Simulation summary

## K2CaSnS4 (P2/m, monoclinic)
vdW-DF2 results
unit-cell volume (8 atoms): 220.3 Å³

## Li2MgZnH6 (R3, rhombohedral)
rev-vdW-DF2 results
unit cell volume (hexagonal axes): 272.6 Å³
number of formula units Z: 3
volume per atom: 9.086 Å³